- Sc4Ru2GaSn (space group R-3m): DFT-r2SCAN nearest-neighbour bond length d(Sc–Ga) 2.79 Å, nearest-neighbour bond length d(Sc–Ru) 2.80 Å, nearest-neighbour bond length d(Sc–Sn) 2.90 Å
- tetragonal Ta₂Mn₅AlB₂ (space group P4/mbm): DFT-r2SCAN nearest-neighbour bond length d(Mn–B) 2.13 Å, nearest-neighbour bond length d(Ta–B) 2.49 Å, nearest-neighbour bond length d(Mn–Al) 2.54 Å